When Bi₄Ge₃O₁₂(100) [I4̄3d] with a GeO₂(101̄1) [P3₁21] overlayer is calculated with r2SCAN+rVV10, the minimum atom–atom distance between film and substrate is 1.73 Å.